{"formula": "TlMnTiS3", "sg": "Cmcm", "xc": "r2SCAN", "E_form [eV/atom]": -1.12}
{"formula": "BaSrGa4O8", "sg": "Imm2", "case": "at 600 K", "xc": "r2SCAN", "median phonon mean free path for heat conduction [nm]": 9.8, "median group velocity vg of the heat carriers [km s⁻¹]": 2.5, "median lifetime of the phonons responsible for heat conduction [ps]": 3.5}
{"formula": "CoPtF6", "sg": "R-3", "case": "temperature: 300, mass of: Pt, mass: 59.0", "xc": "Boltzmann equation in r²SCAN, with Pt's mass set to 59", "remark": "without scattering by spins", "κl,b (300 K, BTE, r2SCAN, mass substitution on one element) [W/mK]": 8.66, "r²SCAN Boltzmann transport lattice thermal conductivity κ_lat along c at 300 K with an artificial mass for one element [W/mK]": 13.43}
{"formula": "AgGaSnO4", "sg": "I-4", "xc": "PBEsol", "softest optical mode frequency at q = 0 (negative if unstable) [1/cm]": 40.92}